Simulation summary

We ran HSE06 on rhombohedral SrSn<sub>2</sub>P<sub>2</sub> in R-3m, rhombohedral and found that its calculated band gap E<sub>g</sub> is 0.1 eV. When CaLa2PtO6 in P21/c is calculated with r2SCAN+rVV10, the calculated band gap E<sub>g</sub> is 2.8 eV. When As2Te5 in C2/m (-1% biaxial strain in the (100) plane) is calculated with r2SCAN+D3(BJ), the calculated band gap E<sub>g</sub> is 0.0 eV. When zinc blende ZnS in F-43m, cubic (ε = +2% along [001], all other strain components zero) is calculated with HISS, the calculated band gap E<sub>g</sub> is 3.8 eV. Experiment gives unstrained ZnS (sphalerite, F-43m) a band gap of 3.54 eV (298 K). We ran HSE06 on tetragonal Rb<sub>2</sub>TiWN<sub>4</sub> in I-4, tetragonal and found that its calculated band gap E<sub>g</sub> is 2.7 eV. We ran HISS on TiW in Pmm2 and found that its calculated band gap E<sub>g</sub> is 0.0 eV. When orthorhombic BiSeI in Pnma, orthorhombic is calculated with rVV10, the calculated band gap E<sub>g</sub> is 1.3 eV. When it is measured, the optical gap is 1.28 eV (optical absorption). We ran HSE06 on monoclinic ordered Rb<sub>0.5</sub>Na<sub>0.5</sub>SbO<sub>2</sub> in C2, monoclinic and found that its calculated band gap E<sub>g</sub> is 3.3 eV. When tetragonal ordered Sr<sub>0.5</sub>Ca<sub>0.5</sub>O in I4<sub>1</sub>/amd, tetragonal is calculated with r2SCAN, the calculated band gap E<sub>g</sub> is 4.0 eV. When monoclinic Sc<sub>6</sub>PBi<sub>5</sub> in C2/m, monoclinic is calculated with PBEsol, the calculated band gap E<sub>g</sub> is 0.0 eV. When rhombohedral SrBi<sub>2</sub>TiO<sub>6</sub> in R3, rhombohedral is calculated with DD-r2SCANH, the calculated band gap E<sub>g</sub> is 4.3 eV. We ran HSE06 on monoclinic Lu<sub>11</sub>Y<sub>5</sub>O<sub>24</sub> in C2, monoclinic and found that its calculated band gap E<sub>g</sub> is 5.5 eV. We ran HSE06 on tetragonal PrBiCu<sub>2</sub>O<sub>2</sub>S<sub>2</sub> in P4mm, tetragonal (remark: 4f levels left out) and found that its calculated band gap E<sub>g</sub> is 1.6 eV. We ran HSE06+D3 on triclinic NaAlP<sub>2</sub>Se<sub>3</sub>S<sub>3</sub> in P1, triclinic and found that its calculated band gap E<sub>g</sub> is 3.2 eV. When L12 Pt3Ag in Pm-3m (-1% uniaxial strain along [110]) is calculated with optB88-vdW, the calculated band gap E<sub>g</sub> is 0.0 eV. When triclinic C<sub>10</sub>H<sub>11</sub>ClN<sub>2</sub>O<sub>2</sub>S in P-1, triclinic is calculated with HSE06, the calculated band gap E<sub>g</sub> is 3.9 eV. We ran HSE06 on monoclinic Ca<sub>3</sub>P<sub>2</sub> in C2/m, monoclinic and found that its calculated band gap E<sub>g</sub> is 2.4 eV. When monoclinic ordered LiGaSe<sub>0.5</sub>S<sub>1.5</sub> in C2, monoclinic is calculated with HISS+SOC, the calculated band gap E<sub>g</sub> is 4.5 eV. When tetragonal H<sub>4</sub>Pb<sub>2</sub>CuO<sub>4</sub>I<sub>2</sub> in P4mm, tetragonal is calculated with LC-ωPBE, the calculated band gap E<sub>g</sub> is 7.4 eV. When the (110) surface of Ba2Ti3Se8 in C2/m (6.6 Å film) is calculated with sX-LDA, the calculated band gap E<sub>g</sub> is 1.2 eV. We ran HISS on monoclinic ordered Ga<sub>0.5</sub>Al<sub>0.5</sub>N in Cm, monoclinic and found that its calculated band gap E<sub>g</sub> is 5.4 eV. We ran HSE06 on LiCuGa2Se4 in I-42m and found that its calculated band gap E<sub>g</sub> is 1.6 eV. When RbAgLa2Br8 in P2/m is calculated with HSE06, the calculated band gap E<sub>g</sub> is 3.8 eV. We ran DD-RSH-CAM on orthorhombic SiC in Pnnm, orthorhombic and found that its calculated band gap E<sub>g</sub> is 3.5 eV. Measurements on SiC (2H, P63mc) find a band gap of 3.2 eV. We ran HSE06 on BaCdS2 in Pnma and found that its calculated band gap E<sub>g</sub> is 2.6 eV. We ran HSE06 on rhombohedral ordered Cd<sub>0.75</sub>Mg<sub>0.25</sub>S<sub>0.5</sub>Se<sub>0.5</sub> in R3m, rhombohedral and found that its calculated band gap E<sub>g</sub> is 1.9 eV. When tetragonal ordered Ti<sub>0.5</sub>Hf<sub>0.5</sub>O<sub>2</sub> in I4<sub>1</sub>/a, tetragonal is calculated with MS1, the calculated band gap E<sub>g</sub> is 3.6 eV. Experimentally, Ti0.5Hf0.5O2 (orthorhombic, Pbcn) has an optical gap of 3.42 eV (film, annealed, indirect allowed transition, XPS Hf:Ti 0.38:0.62, optical absorption). We ran HSE06 on HgZn4Se2Te3 in R3m (-1.2% uniaxial strain along [11-20]) and found that its calculated band gap E<sub>g</sub> is 0.6 eV. We ran HSE06 on hexagonal ordered Si<sub>0.5</sub>Ge<sub>0.5</sub> in P-6m2, hexagonal ((10-10)-plane biaxial strain: +1.5%, cell clamped out of plane) and found that its calculated band gap E<sub>g</sub> is 1.0 eV. As measured, Si0.5Ge0.5 (alloy, amorphous) has an optical gap of 1.45 eV (film, hydrogenated a-Si,Ge:H, about 50 at.% Ge, glow discharge, Tauc plot). When trigonal GaGeO<sub>3</sub> in P-31m, trigonal is calculated with an optimally tuned hybrid with spin-orbit coupling, the calculated band gap E<sub>g</sub> is 4.8 eV. We ran WC on monoclinic Cu<sub>2</sub>BeSiS<sub>3</sub>Se in Cm, monoclinic and found that its calculated band gap E<sub>g</sub> is 1.2 eV. We ran HSE06 on triclinic Ag<sub>3</sub>(CO<sub>3</sub>)<sub>2</sub> in P-1, triclinic and found that its calculated band gap E<sub>g</sub> is 1.0 eV.